crystal & space group & functional & result \\
\hline
Zn3MoN4 & Pmn21 & r²SCAN+rVV10 & conventional cell volume 191.8 Å³; number of formula units Z 2 \\
B2 YAu & - & r²SCAN & conventional cell volume (2 atoms) 46.07 Å³ \\
Ba4Se3Te & Pmmm & MACE-MPA-0 (machine-learned potential) & conventional cell volume (8 atoms) 311.0 Å³ \\
Pb4GeS4Se & R3m & GGA-PBEsol & conventional cell volume (hexagonal axes, 30 atoms) 744.9 Å³; volume per atom 24.83 Å³ \\
MgB7 & Imma & r²SCAN & conventional cell volume (64 atoms) 503.7 Å³ \\
Cu3InO6 & R-3m & r²SCAN & conventional cell volume (hexagonal axes, 30 atoms) 448.2 Å³ \\
Ti5Ta2B10N2 & R-3m & r²SCAN & conventional cell volume (hexagonal axes) 507.9 Å³; number of atoms in the cell 57; volume per atom 8.910 Å³ \\
TaWO4 & Cmmm & GGA-PBE & conventional cell volume 139.4 Å³; number of atoms in the cell 12; volume per atom 11.62 Å³ \\